crystal & space group & theory & calculated smallest vertical gap minus fundamental gap at the TASK level [eV] \\
\hline
full-Heusler Fe$_2$TaAl & - & TASK & 0.05 \\
Li3ScAl2C3 & Imm2 & TASK & 0.07 \\
Sr3Si9B36C & R3m & TASK & 0.25 \\